Calculated properties

tetragonal PdS(001) on a cubic PbTiO3(100) substrate | r2SCAN+rVV10 | separation work: 0.99 J m-2 | minimum interfacial distance: 2.08 angstrom | interface dipole barrier: 0.89 eV
Fe3Ni [No. 65] | HSE06 hybrid DFT | magnetic moment per atom: 2.29 μB per atom
BaAgSF [No. 129], positive charge carriers (holes) | r2SCAN with spin–orbit coupling | S (900 K, doping 1e+18 cm⁻³): 728 μV K⁻¹ | S (900 K, doping 1e+19 cm⁻³): 530 μV K⁻¹ | S (900 K, doping 1e+20 cm⁻³): 331 μV K⁻¹ | S (900 K, doping 1e+21 cm⁻³): 136 μV K⁻¹
CsK2Mn3(P2O7)2Cl [No. 13] | r2SCAN+U | magnetic transition temperature (MFA): 41 K | Weiss temperature θ_W: -28 K | energy span of the magnon dispersion: 4.4 meV | maximum magnon velocity v_max: 1.4 km/s | smallest spin wave velocity: 0.26 km/s
Hf2AsS2 [No. 166] | r2SCAN+rVV10 | shortest Hf–S distance: 2.54 angstrom | shortest Hf–As distance: 2.69 angstrom
calcium stannate (CaSnO3) [No. 148] | r2SCAN meta-GGA | average on-site IFC (Ca): 144 N/m | average on-site IFC (Sn): 416 N/m | average on-site IFC (O): 195 N/m
(10-10) SrPdAu4 surface [No. 187], top layer a half layer of Au, then SrAu | r2SCAN meta-GGA | WF: 3.88 eV
TiSe5 [No. 63], positive charge carriers (holes) | r2SCAN with spin–orbit coupling (remark: The undoped crystal's own electrons and holes change the coefficient by 10 μV/K or more up to 10¹⁹ per cm³ at 300 K, up to 10¹⁹ at 600 K and up to 10²⁰ at 900 K, and the second set's often at heavier doping and lower temperature too. Those values, of which some even have their sign reversed, hang on the gap, and on giving electrons and holes the same relaxation time. r2SCAN usually makes a gap too narrow) | maximum PF/τ at 600 K with a Seebeck coefficient of at least 100 μV/K in magnitude: 13 ×10¹⁰ W/(m K² s)
Bi2Si3O9 [No. 176] | r2SCAN meta-GGA | axial strain ε_a (%) at a volume strain of 1%: 0.26 | relative change in cell parameter c (%) for a relative volume change of 1%: 0.47
glassy Si7Sb10Te83 | HSE06 hybrid DFT (remark: a learned potential made the glass) | calculated E_g (without band tails): 1.196 eV
t-ZrO2(101) on a tetragonal MnF2(110) substrate | r2SCAN+rVV10 | separation work: 1.01 J m-2 | minimum interfacial distance: 2.08 angstrom | interface dipole barrier: -0.653 eV
Ag2SbSe2S [No. 36] | r2SCAN+rVV10 | reflectance at 450 nm: 33 % | reflectance at 550 nm: 28 % | reflectance at 633 nm: 20 % | reflectance at 650 nm: 19 %
WRhIr2 [No. 40] | r2SCAN meta-GGA | Bader volume averaged over W sites: 12.3 Å³ | Bader volume averaged over Rh sites: 13.8 Å³ | Bader volume averaged over Ir sites: 15.6 Å³
alpha-quartz silica, Ge–Ge defect pair (Ge_Si–Ge_Si) | HSE06 hybrid DFT (remark: Ge_Si–Ge_Si(-2) has rearranged away from the named sites; some electrons of Ge_Si–Ge_Si(-2) may be the host's own; the host may rearrange around Ge_Si–Ge_Si(-2); shallow levels aren't counted) | minimum stable defect charge q: -2 e
orthorhombic Eu2TiO5 | r2SCAN meta-GGA | effective mass of electrons: 29.00 m0
Mn2Au3Al [No. 99] | DFT (PBEsol) | magnetic moment per atom: 1.34 μB per atom